## NbNi₅ (No. 12)
DFT (PBEsol) results
unit cell volume: 136.7 Å³
number of atoms in the cell: 12

## AuBaRhSr₃ (No. 25)
DFT (r2SCAN) results
unit cell volume (6 atoms): 214.0 Å³
volume per atom: 35.67 Å³